Simulation summary

Q: What does r²SCAN+U+rVV10 give for copper metasilicate (CuSiO<sub>3</sub>) [P6<sub>3</sub>/m, No. 176]?
A: The conventional cell volume (Z = 6) is 393.6 Å³.

Task: estimate the DFT-r2SCAN result for ZnMg<sub>2</sub>PbSe<sub>4</sub> [Pm, No. 6].
Answer: conventional cell volume 218.8 Å³ and number of atoms in the cell 8

Q: What does r²SCAN+U give for VMg<sub>3</sub>O<sub>4</sub> [R-3m, No. 166]?
A: The conventional cell volume (hexagonal axes) is 227.3 Å³ and the number of formula units Z is 3.

Task: estimate the r²SCAN+rVV10 result for MnGeON [P4/nmm, No. 129].
Answer: conventional cell volume (8 atoms) 109.0 Å³ and volume per atom 13.63 Å³

Task: estimate the HSE06+D3 result for SnAl<sub>2</sub>ZnAs<sub>4</sub> [I-4, No. 82].
Answer: conventional cell volume (16 atoms) 370.9 Å³

Task: estimate the DFT-PBE result for Hf<sub>5</sub>CN<sub>4</sub> [R-3m, No. 166].
Answer: conventional cell volume (hexagonal axes) 355.4 Å³, number of atoms in the cell 30 and volume per atom 11.85 Å³

Task: estimate the r²SCAN+rVV10 result for Sn2PbS3 [I4/mmm].
Answer: conventional cell volume 298.6 Å³, number of atoms in the cell 12 and volume per atom 24.88 Å³

Task: estimate the r²SCAN+rVV10 result for Pb<sub>2</sub>Au<sub>3</sub> [Fdd2, No. 43].
Answer: conventional cell volume (40 atoms) 894.0 Å³

Q: What does BEEF-vdW give for Rb<sub>2</sub>SbSeCl<sub>5</sub> [I4mm, No. 107]?
A: The conventional cell volume (18 atoms) is 590.1 Å³.

Q: What does PBE+D3(BJ) give for B<sub>8</sub>N<sub>6</sub>PAs [Pmm2, No. 25]?
A: The conventional cell volume is 170.0 Å³, the number of formula units Z is 1 and the volume per atom is 10.62 Å³.

Task: estimate the DFT-PBEsol result for SnPdCu<sub>2</sub> [Pmn2<sub>1</sub>, No. 31].
Answer: conventional cell volume (8 atoms) 116.0 Å³

Q: What does DFT-r2SCAN give for Rh<sub>2</sub>ScYTe<sub>2</sub> [P-4m2, No. 115]?
A: The conventional cell volume (6 atoms) is 130.9 Å³.

Task: estimate the HSEsol result for L12 Pd<sub>3</sub>Ti.
Answer: conventional cell volume 57.06 Å³ and number of atoms in the cell 4

Q: What does SOGGA give for lithium tetraselenophosphate (Li<sub>3</sub>PSe<sub>4</sub>) [Pmn2<sub>1</sub>, No. 31]?
A: The conventional cell volume is 357.6 Å³ and the number of formula units Z is 2.

Q: What does r²SCAN+rVV10 give for RuLaGe [P4/nmm, No. 129]?
A: The conventional cell volume is 131.0 Å³ and the number of atoms in the cell is 6.

Task: estimate the DFT-PBEsol result for Nb<sub>5</sub>TiN<sub>6</sub> [R32, No. 155].
Answer: conventional cell volume (hexagonal axes, Z = 3) 368.7 Å³

Q: What does DFT-r2SCAN give for CdCa<sub>4</sub>O<sub>5</sub> [C2/m, No. 12]?
A: The conventional cell volume (20 atoms) is 472.0 Å³ and the volume per atom is 23.60 Å³.

Q: What does DFT-PBEsol give for SnIn<sub>3</sub>Mg<sub>4</sub> [P4/mmm, No. 123]?
A: The conventional cell volume (Z = 1) is 179.6 Å³.

Q: What does DFT-r2SCAN give for OsTl<sub>5</sub>O<sub>6</sub> [C2/m, No. 12]?
A: The conventional cell volume (24 atoms) is 422.9 Å³.

Task: estimate the DFT-PBEsol result for MgNa<sub>4</sub>SiGeSe<sub>6</sub> [P1, No. 1].
Answer: conventional cell volume (Z = 1) 306.9 Å³ and volume per atom 23.61 Å³

Task: estimate the BLYP result for bismuthinite (Bi2S3) [Pnma] (remark: it relaxed far from the starting structure).
Answer: conventional cell volume (Z = 4) 655.2 Å³

Q: What does DFT-r2SCAN give for WCo3 [R-3m]?
A: The conventional cell volume (hexagonal axes, 36 atoms) is 409.0 Å³.

Task: estimate the DFT-r2SCAN result for CuGeP<sub>14</sub> [P-1, No. 2].
Answer: conventional cell volume (32 atoms) 722.9 Å³

Task: estimate the DFT-PBE result for Sb<sub>5</sub>AlP<sub>6</sub> [Pm, No. 6].
Answer: conventional cell volume 281.5 Å³ and number of formula units Z 1

Task: estimate the DFT-PBEsol result for TaZr<sub>3</sub>Si<sub>4</sub>C<sub>8</sub> [P1, No. 1].
Answer: conventional cell volume 198.4 Å³, number of atoms in the cell 16 and volume per atom 12.40 Å³

Task: estimate the EAM (force field) result for AgAl3 [C2/m].
Answer: conventional cell volume 266.9 Å³ and number of atoms in the cell 16

Q: What does N12 give for Ga<sub>4</sub>P<sub>2</sub>AsSb [P3m1, No. 156]?
A: The conventional cell volume is 180.0 Å³ and the number of formula units Z is 1.

Q: What does HSE12s give for Ir<sub>2</sub>CaSiGe [I4mm, No. 107]?
A: The conventional cell volume (Z = 2) is 170.9 Å³.

Q: What does PET-OMat-S (machine-learned potential) give for InBP<sub>2</sub> [R3m, No. 160]?
A: The conventional cell volume (hexagonal axes, 12 atoms) is 219.4 Å³ and the volume per atom is 18.29 Å³.

Task: estimate the DFT-PBE result for TiWO<sub>4</sub> [Cmmm, No. 65].
Answer: conventional cell volume (12 atoms) 132.5 Å³

Q: What does DFT-r2SCAN give for CuErS<sub>2</sub> [Pnma, No. 62]?
A: The conventional cell volume (Z = 4) is 322.7 Å³.

Q: What does DFT-r2SCAN give for ScK<sub>2</sub>RbCl<sub>6</sub> [R-3, No. 148]?
A: The conventional cell volume (hexagonal axes) is 963.4 Å³ and the number of formula units Z is 3.